First-principles data

Task: estimate the r2SCAN result for TaNb2C3 (P63/mmc).
Answer: K0 318 GPa

Task: estimate the r2SCAN result for Ir2RhBa4O10 (Cmc21).
Answer: K0 106 GPa

Q: What does r2SCAN give for HfCrN2 (I41/amd)?
A: The K0 is 237 GPa.

Task: estimate the r2SCAN result for Ba4Ce4O11(O2) (Pm).
Answer: K0 116 GPa

Task: estimate the PBEsol result for Sn2SrRb2Se4 (C2/m).
Answer: K0 22 GPa

Task: estimate the r²SCAN+rVV10 result for PdBaCl4 (Pbcn).
Answer: K0 29 GPa

Task: estimate the rVV10 result for CHP5O3 (Cc).
Answer: K0 35 GPa

Task: estimate the AM05 result for rocksalt TaC (Fm-3m).
Answer: K0 350 GPa
As measured, TaC (Fm-3m) has a bulk modulus of 330 GPa (298 K, isothermal).

Task: estimate the r2SCAN result for Sc2TiInN (P4/mmm).
Answer: K0 122 GPa

Q: What does PET-OMat-S (machine-learned potential) give for NbHf (P21/m)?
A: The K0 is 117 GPa.

Q: What does r2SCAN give for HfScLa2P4 (P2/m)?
A: The K0 is 98 GPa.

Task: estimate the r2SCAN result for SbAsS3 (P-1).
Answer: K0 11 GPa

Q: What does r2SCAN give for Ag4InF7 (P-1)?
A: The K0 is 46 GPa.

Task: estimate the r2SCAN result for Pd2RuSc3 (P4/mmm).
Answer: K0 129 GPa

Task: estimate the r2SCAN result for Ba2MgMoO6 (Fm-3m).
Answer: K0 134 GPa

Q: What does r2SCAN give for ScAgCaS3 (P21/m)?
A: The K0 is 61 GPa.

Task: estimate the r2SCAN result for PdFeSb4 (P21212).
Answer: K0 85 GPa

Q: What does r2SCAN give for NbAlAcNaO6 (R3)?
A: The K0 is 188 GPa.

Q: What does PBEsol give for Au2Ag2Nb (Cm)?
A: The K0 is 164 GPa.

Q: What does MACE-MPA-0 (machine-learned potential) give for ordered AgIn0.5Ga0.5S2 (I-42m)?
A: The K0 is 55 GPa.

Task: estimate the r2SCAN result for SnGa2BeAs4 (Pmn21).
Answer: K0 70 GPa

Task: estimate the r2SCAN result for PtRh2Ru (P4/mmm).
Answer: K0 293 GPa

Task: estimate the r²SCAN+rVV10 result for C30H30Er2N2O16 (P-1).
Answer: K0 24 GPa

Task: estimate the PBEsol result for Zr3ScSi4Te4 (P4mm).
Answer: K0 90 GPa